DFT results

the Bethe-Salpeter equation for an X-ray absorption spectrum (on r2SCAN's bands) run on CaCN2 (R-3m) finished: cross-section at the first peak of the C K edge by the Bethe-Salpeter equation = 13.9 Mb